DFT-r2SCAN run on orthorhombic BaMg₁₀Al₂ [Fmmm, orthorhombic] finished: number of electrons in occupied 5p states per Ba atom = 6.0, centroid of the occupied Ba 5p PDOS (E_F = 0) = -13.61 eV, number of electrons in occupied 3p states per Al atom = 3.4, centroid of the occupied Al 3p PDOS (E_F = 0) = -2.54 eV
r²SCAN+rVV10 run on rhombohedral PdO₂ [R3̄m, rhombohedral] finished: number of electrons in occupied 4d states per Pd atom = 7.9, centre of gravity of the occupied Pd 4d states with respect to the top of the valence band = -3.73 eV, number of electrons in occupied 2p states per O atom = 4.7, centre of gravity of the occupied O 2p states with respect to the top of the valence band = -3.39 eV
DFT-r2SCAN run on tetragonal Y₂AgGa₂ [P4/mbm, tetragonal] finished: number of electrons in occupied 4d states per Y atom = 2.1, centroid of the occupied Y 4d PDOS (E_F = 0) = -1.74 eV, number of electrons in occupied 4d states per Ag atom = 9.7, centroid of the occupied Ag 4d PDOS (E_F = 0) = -4.92 eV, number of electrons in occupied 4s states per Ga atom = 1.2, centroid of the occupied Ga 4s PDOS (E_F = 0) = -6.38 eV
DFT-r2SCAN run on orthorhombic Na₂H₂P₂O₇ [Fddd, orthorhombic] finished: number of electrons in occupied 1s states per H atom = 0.4, centre of gravity of the occupied H 1s states with respect to the top of the valence band = -7.38 eV, number of electrons in occupied 3p states per P atom = 1.1, centre of gravity of the occupied P 3p states with respect to the top of the valence band = -5.06 eV, number of electrons in occupied 2p states per O atom = 5.1, centre of gravity of the occupied O 2p states with respect to the top of the valence band = -2.60 eV
DFT-r2SCAN run on orthorhombic La₃Au₂Zn [Cmmm, orthorhombic] finished: number of electrons in occupied 3d states per Zn atom = 9.9, centroid of the occupied Zn 3d PDOS (E_F = 0) = -7.20 eV
DFT-r2SCAN run on orthorhombic WRh₂Pt [Ama2, orthorhombic] finished: number of electrons in occupied 5d states per W atom = 4.7, centroid of the occupied W 5d PDOS (E_F = 0) = -3.75 eV, number of electrons in occupied 4d states per Rh atom = 8.2, centroid of the occupied Rh 4d PDOS (E_F = 0) = -3.36 eV, number of electrons in occupied 5d states per Pt atom = 8.8, centroid of the occupied Pt 5d PDOS (E_F = 0) = -4.52 eV
DFT-r2SCAN run on tetragonal TiNbNi₂ [P4/mmm, tetragonal] finished: number of electrons in occupied 3d states per Ti atom = 3.0, centroid of the occupied Ti 3d PDOS (E_F = 0) = -2.72 eV, number of electrons in occupied 4d states per Nb atom = 4.3, centroid of the occupied Nb 4d PDOS (E_F = 0) = -2.26 eV, number of electrons in occupied 3d states per Ni atom = 8.8, centroid of the occupied Ni 3d PDOS (E_F = 0) = -2.58 eV
DFT-r2SCAN run on orthorhombic SrAg₇Zn₅ [Imm2, orthorhombic] finished: number of electrons in occupied 4d states per Ag atom = 9.9, centroid of the occupied Ag 4d PDOS (E_F = 0) = -5.07 eV, number of electrons in occupied 3d states per Zn atom = 10, centroid of the occupied Zn 3d PDOS (E_F = 0) = -7.68 eV